Computed values

When rhombohedral Co₅Ir in R3m, rhombohedral is calculated with DFT (r2SCAN), the net moment is 0.0 μB per atom.

We ran DFT (r2SCAN) on AlNiPt2 in P4/mmm and found that its net moment is 0.2 μB per atom.

We ran hybrid DFT (HSE06) on Ag2Cu2O3 in I41/amd and found that its net moment is 0.0 μB per atom.

We ran PBEsol+SOC on trigonal TlCrOsO₆ in P312, trigonal and found that its net moment is 0.3 μB per atom.

We ran r2SCAN+rVV10 on Ba6Ti4O13(O2) in Pm and found that its net moment is 0.0 μB per atom.

We ran DFT (r2SCAN) on CdZnSn2Sb4 in I-4 and found that its net moment is 0.0 μB per atom.

When C12H16Cl2CuN4O8 in P-1 is calculated with r2SCAN+rVV10, the net moment is 0.0 μB per atom.

We ran DFT (r2SCAN) on CaCuMg6O8 in P4/mmm and found that its net moment is 0.0 μB per atom.

When the (100) surface of SmPtSi in I41md (4.2 Å film) is calculated with DFT-PBEsol, the net moment is 2.0 μB per atom.

We ran r2SCAN+U+rVV10 on orthorhombic Rb₂LiMnCl₅ in Cmc2₁, orthorhombic and found that its net moment is 0.0 μB per atom.

When monoclinic Cs₂MgCrBr₆ in C2/m, monoclinic is calculated with r2SCAN+U+rVV10, the net moment is 0.4 μB per atom.

When monoclinic Ba₅Co₅O₁₄ in C2, monoclinic is calculated with r2SCAN+U, the net moment is 0.4 μB per atom.

When ZrReSi in P4122 is calculated with DFT (r2SCAN), the net moment is 0.0 μB per atom.

When monoclinic V₈N in C2/m, monoclinic is calculated with DFT (r2SCAN), the net moment is 0.0 μB per atom.

When tetragonal NiPd₂Cu in P4/mmm, tetragonal is calculated with DFT (r2SCAN), the net moment is 0.3 μB per atom.

When monoclinic Cd₃Te₂S in Cc, monoclinic is calculated with DFT (r2SCAN), the net moment is 0.0 μB per atom.